DFT results

Calculations on Th2AsON (P3m1, #156) with DFT (r2SCAN) yield a volume of the conventional unit cell of 99.75 Å³, a number of formula units Z of 1 and a volume per atom of 19.95 Å³.
Calculations on NaPF6 (R-3, #148) with DFT (r2SCAN) yield a volume of the unit cell (hexagonal axes) of 272.2 Å³ and a number of formula units Z of 3.
Calculations on 3R-MoSe2 (R3m) with rev-vdW-DF2 yield a volume of the unit cell (hexagonal axes, 9 atoms) of 184.3 Å³.
Calculations on Mo2Si3C5 (R3m, #160) with vdW-DF3-opt1 yield a volume of the unit cell (hexagonal axes) of 340.5 Å³ and a number of atoms in the cell of 30.
Calculations on C3H5AuFN (P21/m, #11) with r2SCAN+D3(BJ) yield a cell volume V of 227.1 Å³, a number of atoms in the cell of 22 and a volume per atom of 10.32 Å³.
With Stillinger-Weber (force field), we obtain for ZnTe a unit cell volume of 227.1 Å³, a number of atoms in the cell of 8 and a volume per atom of 28.39 Å³.
Calculations on Cs2YbIBrCl2 (I4mm, #107) with r2SCAN+rVV10 yield a conventional cell volume (14 atoms) of 534.1 Å³.
With DFT (r2SCAN), we obtain for Al6PbSi4 (R-3c) a cell volume (hexagonal axes) of 1205 Å³ and a number of formula units Z of 6.
With DFT (r2SCAN), we obtain for Li5Ag15Po3 (P-3, #147) a unit cell volume (Z = 2) of 972.0 Å³ and a volume per atom of 21.13 Å³.
Calculations on wurtzite LiBr with vdW-DF-cx yield a conventional cell volume (Z = 2) of 104.0 Å³ and a volume per atom of 26.00 Å³.
With DFT (r2SCAN), we obtain for Nd2ScGe2 (P4/mbm, #127) a unit cell volume (Z = 2) of 248.0 Å³.
With PET-OMat-S (machine-learned potential), we obtain for BaYbPBr (R3m, #160) (remark: doubtful: it relaxed to a cell whose proportions differ from the given one's by over 8%) a unit cell volume (hexagonal axes, 12 atoms) of 352.7 Å³ and a volume per atom of 29.39 Å³.
With DFT (LDA), we obtain for hcp Ar a unit cell volume of 60.00 Å³ and a number of atoms in the cell of 2.
With DFT (r2SCAN), we obtain for Bi4Se3O4 (Amm2) a cell volume V (Z = 2) of 437.1 Å³.
With DFT (LDA), we obtain for Hf3Cu4As2 (P-62m) a cell volume (Z = 1) of 132.1 Å³ and a volume per atom of 14.67 Å³.
Calculations on Ag3Tl2BiO6 (C2/m) with DFT (r2SCAN) yield a cell volume V (Z = 2) of 406.6 Å³.
Calculations on Ta3Zn3N (Fd-3m, #227) with DFT (r2SCAN) yield a volume of the unit cell (Z = 16) of 1548 Å³.
Calculations on In3Ga2AlP6 (P3m1) with DFT (r2SCAN) yield a unit cell volume (12 atoms) of 276.1 Å³.
Calculations on Cu2CdSiSe3S (Cm, #8) with DFT (r2SCAN) yield a unit cell volume (Z = 2) of 344.2 Å³ and a volume per atom of 21.51 Å³.
With rVV10, we obtain for I8BrCl3 (P1, #1) a unit cell volume (12 atoms) of 468.4 Å³.
With r2SCAN+U, we obtain for NiSi2O5 (C2/c) a unit cell volume of 338.2 Å³ and a number of formula units Z of 4.
With SCAN+rVV10, we obtain for AuAg3 (Pmm2, #25) a unit-cell volume of 67.43 Å³ and a number of formula units Z of 1.
With r2SCANh, we obtain for spinel Ni2GeO4 a unit cell volume of 552.2 Å³ and a number of formula units Z of 8.
Calculations on Ta2Ru (Fmmm, #69) with hybrid DFT (HSE06) yield a unit cell volume of 196.8 Å³ and a number of formula units Z of 4.
Calculations on MnCoAs (Pnma) with DFT (r2SCAN) yield a cell volume of 167.6 Å³ and a number of formula units Z of 4.
Calculations on Ti3Ni3PtP4 (Cm) with DFT (r2SCAN) yield a volume of the unit cell (Z = 2) of 332.0 Å³.
With PET-OMAD-S (machine-learned potential), we obtain for CsBe4As3 (P4/mmm, #123) a unit cell volume of 145.0 Å³ and a number of formula units Z of 1.
Calculations on KMnP (P4/nmm, #129) with DFT (PBE) (remark: not the ground state) yield a cell volume V of 153.1 Å³ and a number of formula units Z of 2.
Calculations on Cd3Se2Te (I-4m2, #119) with PET-OMat-S+D3(BJ) (machine-learned potential) yield a conventional cell volume (Z = 2) of 367.5 Å³.
With DFT (PBEsol), we obtain for NiCu4 (P42/m, #84) a conventional cell volume of 222.0 Å³, a number of formula units Z of 4 and a volume per atom of 11.10 Å³.
Calculations on D022 VPt3 (I4/mmm, #139) with SCAN+rVV10 yield a unit-cell volume (Z = 2) of 113.2 Å³ and a volume per atom of 14.15 Å³.
Calculations on SrAl2Ge2 (P-3m1, #164) with DFT (r2SCAN) yield a cell volume V (5 atoms) of 115.5 Å³.